{"compound": "tetragonal TaBaO₂N", "space_group": "P4/mmm, #123", "method": "HSE06", "total spin moment [μB per formula unit]": 0.00}
{"compound": "monoclinic SnCo₂NiO₆", "space_group": "C2/m, #12", "method": "r²SCAN+U+rVV10", "total spin moment [μB per formula unit]": 0.00}
{"compound": "triclinic CuPbK₂F₈", "space_group": "P1̄, #2", "method": "r²SCAN", "total spin moment [μB per formula unit]": 1.00}
{"compound": "tetragonal AlRbTe₂", "space_group": "I4̄2d, #122", "method": "HSE06+D3", "total spin moment [μB per formula unit]": 0.00}
{"compound": "MoO₃-II", "space_group": "P2₁/m, #11", "method": "r²SCAN+rVV10", "total spin moment [μB per formula unit]": 0.00}
{"compound": "TiSn3Ge8Te12", "space_group": "Cm", "method": "r²SCAN+rVV10", "total spin moment [μB per formula unit]": 0.00}
{"compound": "rhombohedral Li₃O", "space_group": "R3̄, #148", "method": "r²SCAN", "total spin moment [μB per formula unit]": 0.00}
{"compound": "LiZnVO4", "space_group": "R-3", "method": "r²SCAN", "total spin moment [μB per formula unit]": 0.00}
{"compound": "tetragonal Cu₂CoSc₃", "space_group": "P4/mmm, #123", "method": "PBEsol", "total spin moment [μB per formula unit]": 0.40}
{"compound": "BaCaTl6", "space_group": "P4/mmm", "method": "r²SCAN", "total spin moment [μB per formula unit]": 0.00}
{"compound": "monoclinic SnNa₂Si", "space_group": "C2/c, #15", "method": "r²SCAN", "total spin moment [μB per formula unit]": 0.00}
{"compound": "hexagonal GaCo₃Sc₃Ge₂", "space_group": "P6̄2m, #189", "method": "r²SCAN", "total spin moment [μB per formula unit]": 0.00}
{"compound": "Cs2LiOs2O6", "space_group": "R-3", "method": "PBE", "remark": "another spin order may be lower", "total spin moment [μB per formula unit]": 0.51}
{"compound": "B20 MnSi", "method": "r²SCAN+rVV10", "total spin moment [μB per formula unit]": 1.95}
{"compound": "orthorhombic Ti₂Mg", "space_group": "Cmcm, #63", "method": "r²SCAN", "total spin moment [μB per formula unit]": 0.00}
{"compound": "triclinic VIn₂AsSe₆", "space_group": "P1̄, #2", "method": "r²SCAN+rVV10", "remark": "the magnetic order is undecided", "total spin moment [μB per formula unit]": 2.0}
{"compound": "Mn3Ni20As6", "space_group": "Fm-3m", "method": "PBE", "remark": "another spin order may be lower", "total spin moment [μB per formula unit]": 14.33}
{"compound": "FeCo2Ni", "space_group": "I-4m2", "method": "HSE06", "total spin moment [μB per formula unit]": 7.46}
{"compound": "hexagonal AgCs₆SbTe", "space_group": "P6̄, #174", "method": "r²SCAN+rVV10", "total spin moment [μB per formula unit]": 0.00}
{"compound": "beta-FeNaO₂", "method": "PBE+U", "remark": "in its own antiferromagnetic order", "total spin moment [μB per formula unit]": 0.00}
{"compound": "SnSi53", "space_group": "F-43m", "method": "HSE06", "total spin moment [μB per formula unit]": 0.00}
{"compound": "rhombohedral Ba₂NH", "space_group": "R3̄m, #166", "method": "r²SCAN", "total spin moment [μB per formula unit]": 0.00}
{"compound": "tetragonal NbCoO₄", "space_group": "I4₁md, #109", "method": "r²SCAN+rVV10", "total spin moment [μB per formula unit]": 0.00}
{"compound": "Cs2AgGdCl6", "space_group": "Fm-3m", "method": "r²SCAN", "total spin moment [μB per formula unit]": 7.0}